Calculated properties

compound	space group	theory	unit cell volume (14 atoms) [Å³]
YbNi2O4 (ytterbium nickel oxide)	#12	PET-OMat-S (machine-learned potential)	169.0